DFT results

Calculations on monoclinic lanthanum scandium borate (space group C2/c, No. 15) with r²SCAN yield an rms displacement u_rms of B along [100] at T = 298 K of 0.077 Å, an rms displacement of B along the b axis at 298 K of 0.070 Å, a r.m.s. amplitude of thermal vibration of B along the c-axis at T = 298 K of 0.080 Å, an rms displacement u_rms of O along [100] at T = 298 K of 0.096 Å, an rms displacement of O along the b axis at 298 K of 0.088 Å and a r.m.s. amplitude of thermal vibration of O along the c-axis at T = 298 K of 0.099 Å.

With r2SCAN+rVV10, we obtain for Ba2ZnBiAs (space group P21/m) an rms displacement u_rms of Ba along [100] at T = 298 K of 0.142 Å, an rms displacement of Ba along the b axis at 298 K of 0.110 Å, a r.m.s. amplitude of thermal vibration of Ba along the c-axis at T = 298 K of 0.117 Å, an rms displacement u_rms of Zn along [100] at T = 298 K of 0.121 Å, an rms displacement of Zn along the b axis at 298 K of 0.128 Å and a r.m.s. amplitude of thermal vibration of Zn along the c-axis at T = 298 K of 0.134 Å.

With r2SCAN+rVV10, we obtain for Ba2Cd2O2TeSe (space group P3m1, No. 156) a r.m.s. amplitude of thermal vibration of Ba along the c-axis at T = 298 K of 0.119 Å, a square root of the mean-square displacement (MSD) of Ba along an axis normal to c at 298 K of 0.100 Å, a r.m.s. amplitude of thermal vibration of Cd along the c-axis at T = 298 K of 0.115 Å, a square root of the mean-square displacement (MSD) of Cd along an axis normal to c at 298 K of 0.127 Å, a r.m.s. amplitude of thermal vibration of O along the c-axis at T = 298 K of 0.114 Å and a square root of the mean-square displacement (MSD) of O along an axis normal to c at 298 K of 0.115 Å.

Calculations on Na3VO3S (space group R3c, No. 161) with r²SCAN yield a r.m.s. amplitude of thermal vibration of S along the c-axis at T = 298 K of 0.102 Å and a square root of the mean-square displacement (MSD) of S along an axis normal to c at 298 K of 0.132 Å.